r²SCAN, with independent particles run on In₂Y₆N in Fm-3m finished: extinction coefficient k of the film at 193 nm = 1.92, optical constant n of the film at a wavelength of 193 nm = 1.01, film thickness required to reach an optical density of 3 at 193 nm = 59 nm